With Boltzmann equation in the hybrid HSE06, with Pb's mass set to 87.6, we obtain for SrPbLa₂Ni₂Ru₂O₁₂ (R3, #146) (temperature: 300, mass of: Pb, mass: 87.6) (remark: without scattering by spins) an average lattice thermal conductivity at room temperature from the Boltzmann transport equation (HSE06, mass of one element changed) of 1.16 W/(m·K), a largest principal value of the HSE06 BTE lattice thermal conductivity tensor at room temperature after mass substitution on one element of 1.17 W/(m·K), a HSE06 Boltzmann-transport lattice thermal conductivity κl along the poorest-conducting direction at room temperature after mass substitution on one element of 1.14 W/(m·K), a phonon thermal conductivity anisotropy (highest/lowest direction) at room temperature from the Boltzmann equation in HSE06, with mass substitution on one element of 1.03, a mean lattice thermal conductivity κl at room temperature from HSE06 Boltzmann transport, with all elements monoisotopic and one assigned a different mass of 1.17 W/(m·K) and a lattice thermal conductivity along the a axis at room temperature from the Boltzmann transport equation using HSE06, with the mass of one element altered of 1.17 W/(m·K).